Computed values

Calculations on intermetallic Ru5Al2In [Cmmm] with PBEsol yield a formation enthalpy of -0.12 eV per atom.